According to DFT (r2SCAN), V2Pd3 (space group Cmcm, no. 63) has a formation energy of -0.3 eV per atom.
At the DFT (r2SCAN) level, PaCrAl (space group C2/m, no. 12) shows a formation energy of -0.1 eV per atom.
At the SOGGA level, TiAlO3 (space group Pnma, no. 62) (remark: doubtful: it includes the strain energy of another functional's geometry) shows a formation energy of -2.9 eV per atom.
At the DFT (r2SCAN) level, SrPt3Ge2 (space group C2/m, no. 12) shows a formation energy of -0.7 eV per atom.
At the DFT (r2SCAN) level, Fe2GaB2 (space group Cmmm) shows a formation energy of -0.1 eV per atom.
At the DFT (r2SCAN) level, Mg5O4F2 (space group P-3m1, no. 164) shows a formation energy of -3.2 eV per atom.
According to DFT (r2SCAN), Cs3NaPb4 (space group Cmcm) has a formation energy of -0.4 eV per atom.
At the SCAN level, TiPtGe (space group P4/nmm, no. 129) (remark: doubtful: it includes the strain energy of another functional's geometry) shows a formation energy of -0.8 eV per atom.
According to optB86b-vdW, YAuAgIn (space group F-43m, no. 216) has a formation energy of -0.6 eV per atom.
At the r2SCAN+rVV10 level, LiBiI4 (space group P2/m) shows a formation energy of -0.8 eV per atom.
At the r2SCAN+rVV10 level, YInHfTe5 (space group P1, no. 1) shows a formation energy of -1.0 eV per atom.
At the DFT-PBEsol level, FeCoPt (space group P63/mmc, no. 194) shows a formation energy of -0.1 eV per atom.
At the r2SCAN+rVV10 level, YPS4 (space group P-1) shows a formation energy of -1.2 eV per atom.
According to DFT (r2SCAN), K2Zn2O3 (space group P21/c, no. 14) has a formation energy of -1.5 eV per atom.
According to r2SCAN+rVV10, SmSBr (space group Pmmn, no. 59) has a formation energy of -2.3 eV per atom.
At the DFT (r2SCAN) level, IrCoAl2 (space group P4/mmm, no. 123) shows a formation energy of -0.8 eV per atom.
At the WC level, K2BaMo2O8 (space group R-3m) (remark: doubtful: it includes the strain energy of another functional's geometry) shows a formation energy of -2.3 eV per atom.
According to DFT (r2SCAN), Sr3Ag8 (space group Immm, no. 71) has a formation energy of -0.2 eV per atom.
According to DFT (r2SCAN), Ca2Cu9Au (space group Pmm2) has a formation energy of -0.2 eV per atom.
At the WC level, KIF (space group I4/mmm, no. 139) shows a formation energy of -2.1 eV per atom.
According to r2SCAN+rVV10, Tl3GaTh2Te6 (space group C2/m, no. 12) has a formation energy of -0.8 eV per atom.
According to r2SCAN+rVV10, AgScSn2Te4 (space group P2/m) has a formation energy of -0.5 eV per atom.
At the DFT (r2SCAN) level, Mn2AuC (space group R-3m, no. 166) shows a formation energy of -0.1 eV per atom.